{"formula": "triclinic BaZnSbTe4", "sg": "P-1", "xc": "a learned potential, on a structure that the potential relaxed and DFT didn't", "volume after relaxation with a machine-learning interatomic potential instead of DFT [Å3/atom]": 34.59, "energy of formation ΔEf from a machine-learned interatomic potential at the geometry optimized with that potential rather than DFT [eV per atom]": -0.675, "MLIP energy above competing phases (MLIP-relaxed structure, no DFT relaxation) [meV per atom]": 149}